Simulation summary

| Crystal | Space group | Theory | Remark | Energy of mixing from LaAlSe2 and LaAlS2 in the Pmn21 structure [meV/atom] |
|---|---|---|---|---|
| Al2La2SeS3 | Pm, no. 6 | HISS | doubtful: the cell and its end members may not have kept one structure | 10.47 |